Q: What does DFT (r2SCAN) give for TiCu$_{4}$Te$_{4}$ (space group P$\bar{4}$3m, No. 215)?
A: The volume of the unit cell is 214.2 Å³ and the number of formula units Z is 1.

Task: estimate the DFT (r2SCAN) result for InGaAl3Sb5 (space group Cm).
Answer: volume of the unit cell 609.1 Å³ and number of atoms in the cell 20

Task: estimate the DFT-PBE result for ordered InAs$_{0.5}$Sb$_{0.5}$ (space group P3m1, No. 156).
Answer: volume of the unit cell 130.8 Å³ and number of atoms in the cell 4

Q: What does PBE+D3(BJ) give for Sn$_{2}$HfS$_{6}$ (space group C2/m, No. 12)?
A: The volume of the unit cell is 402.8 Å³ and the number of formula units Z is 2.

Task: estimate the r2SCANh result for Ga$_{2}$ZnGeN$_{4}$ (space group P$\bar{4}$2m, No. 111).
Answer: volume of the unit cell 89.84 Å³ and number of atoms in the cell 8

Q: What does MACE-MPA-0 (machine-learned potential) give for HfGeSe (space group P4/nmm, No. 129)?
A: The volume of the unit cell (6 atoms) is 113.2 Å³.

Q: What does PET-OMAD-S (machine-learned potential) give for K3Na3Cd3Sn2PbS12 (space group C2)?
A: The volume of the unit cell (Z = 2) is 1281 Å³.

Task: estimate the r2SCAN+U result for FrUP$_{2}$O$_{8}$ (space group P$\bar{3}$m1, No. 164).
Answer: volume of the unit cell 234.2 Å³ and number of formula units Z 1

Q: What does PET-OMat-S (machine-learned potential) give for AuPt (space group P4/mmm, No. 123)?
A: The volume of the unit cell (Z = 3) is 100.2 Å³ and the volume per atom is 16.70 Å³.

Q: What does DFT (r2SCAN) give for CsCl-type BeTi?
A: The volume of the unit cell (2 atoms) is 25.10 Å³ and the volume per atom is 12.55 Å³.

Q: What does DFT (r2SCAN) give for InCu$_{5}$P (space group P4/mmm, No. 123)?
A: The volume of the unit cell (7 atoms) is 95.76 Å³.

Q: What does DFT-PBEsol give for PbAlBa (space group P$\bar{6}$m2, No. 187)?
A: The volume of the unit cell is 97.45 Å³, the number of formula units Z is 1 and the volume per atom is 32.48 Å³.

Task: estimate the hybrid DFT (HSE06) result for ZrAgGa (space group Amm2).
Answer: volume of the unit cell (Z = 2) 110.1 Å³

Task: estimate the hybrid DFT (HSE06) result for ZrP (space group R3m).
Answer: volume of the unit cell (hexagonal axes, Z = 6) 220.9 Å³ and volume per atom 18.41 Å³

Task: estimate the DFT-PBEsol result for LaPdAuZn (space group R3m).
Answer: volume of the unit cell (hexagonal axes, Z = 3) 248.6 Å³ and volume per atom 20.72 Å³

Q: What does SevenNet-l3i5 (machine-learned potential) give for ThCr2Si2-type Fe2ErGe2?
A: The volume of the unit cell is 159.0 Å³, the number of formula units Z is 2 and the volume per atom is 15.90 Å³.

Q: What does DFT (LDA) give for VTaLi$_{2}$N$_{4}$ (space group C2/m, No. 12)?
A: The volume of the unit cell is 147.4 Å³ and the number of formula units Z is 2.

Q: What does hybrid DFT (HSE06) give for GaScCs$_{2}$S$_{4}$ (space group C2, No. 5)?
A: The volume of the unit cell (16 atoms) is 544.3 Å³.

Task: estimate the hybrid DFT (HSE06) result for ZnTe (space group P4$_{2}$/mnm, No. 136).
Answer: volume of the unit cell (Z = 4) 244.6 Å³ and volume per atom 30.58 Å³

Q: What does r2SCAN+rVV10 give for Ru$_{5}$NiFe$_{2}$ (space group I4/mmm, No. 139)?
A: The volume of the unit cell is 195.8 Å³ and the number of formula units Z is 2.

Q: What does DFT-PBEsol give for GaV$_{6}$Ge (space group Pm$\bar{3}$, No. 200)?
A: The volume of the unit cell is 105.8 Å³ and the number of atoms in the cell is 8.

Task: estimate the DFT (r2SCAN) result for Ba$_{3}$BO$_{3}$P (space group P6$_{3}$/mmc, No. 194).
Answer: volume of the unit cell (16 atoms) 358.6 Å³

Task: estimate the DFT (r2SCAN) result for ZnLiBO$_{3}$ (space group P$\bar{6}$, No. 174).
Answer: volume of the unit cell 169.7 Å³ and number of atoms in the cell 18

Task: estimate the DFT (r2SCAN) result for ZnCu$_{3}$Ni$_{6}$ (space group Cm, No. 8).
Answer: volume of the unit cell 222.6 Å³, number of formula units Z 2 and volume per atom 11.13 Å³